Computed values

Within DFT (r2SCAN), FeIr2 (space group I4/mmm) is found to have an elastic constant (C11) of 538 GPa, an elastic constant (C12) of 123 GPa, an elastic constant (C13) of 199 GPa, an elastic constant (C33) of 392 GPa, an elastic constant (C44) of 186 GPa and an elastic constant (C66) of 121 GPa.